{"formula": "rhombohedral MgN2Zr", "sg": "No. 166", "case": "Al-on-Zr substitution", "xc": "r²SCAN with HSE06 band edges", "trap level Et − Ev (0/-) [eV]": 0.01, "trap depth Ec − Et (0/-) [eV]": 2.04}